Simulation summary

Within r2SCAN+U, CoCuF6K (P4/nmm) is found to have a unit-cell volume (Z = 2) of 245.7 Å³.

PbTe3Tl4 (I4/mcm) was studied in r2SCAN+rVV10, where its volume of the unit cell equals 1038 Å³ and its number of atoms in the cell equals 32.

Within DFT-LDA, L12 Cu3Pt is found to have a unit cell volume of 47.67 Å³ and a number of formula units Z of 1.

Within r2SCAN meta-GGA, MgVCrCuZnSn (Cmcm) is found to have a unit-cell volume of 783.8 Å³ and a number of formula units Z of 8.

ScTi2Sb (Cmcm) was studied in r2SCAN+rVV10, where its volume of the conventional unit cell equals 320.2 Å³ and its number of atoms in the cell equals 16.

Cl2HLa (Cmcm) was studied in r2SCAN+D3(BJ), where its unit-cell volume (Z = 4) equals 363.7 Å³ and its volume per atom equals 22.73 Å³.

Within GFN1-xTB (tight binding), Ge5Si3 (P3m1) is found to have a unit cell volume of 186.7 Å³, a number of formula units Z of 1 and a volume per atom of 23.34 Å³.

Within DFT (PBE), Fe2MnPt3 (P2/m) is found to have a unit cell volume of 86.02 Å³, a number of atoms in the cell of 6 and a volume per atom of 14.34 Å³.

BrH2Tb (R-3m) was studied in r2SCAN+rVV10, where its cell volume (hexagonal axes) equals 376.6 Å³, its number of formula units Z equals 6 and its volume per atom equals 15.69 Å³.

Within DFT (PBEsol), PdTlSe (C2/m) (remark: doubtful: it relaxed to a cell whose proportions differ from the given one's by over 8%) is found to have a cell volume V of 282.4 Å³ and a number of formula units Z of 4.

KLiTiS3 (C2/c) was studied in r2SCAN meta-GGA, where its conventional cell volume equals 531.4 Å³, its number of atoms in the cell equals 24 and its volume per atom equals 22.14 Å³.

Within DFT (PBEsol), BaBiRh (C2/m) is found to have a conventional cell volume of 343.9 Å³ and a number of atoms in the cell of 12.